Compound & Space group & Method & Remark & Magnetic moment [μB per formula unit] \\
\hline
CoNi2AuIn2 & P-4m2 & PBEsol & not the ground state & 1.36 \\